Computed values

crystal, functional, interlayer binding energy [meV/Å²], interlayer distance d [angstrom], interface dipole [eV]
SnSb2Te4/ZrS3 vdW heterojunction, r2SCAN+rVV10, 15.7, 3.50, -0.0835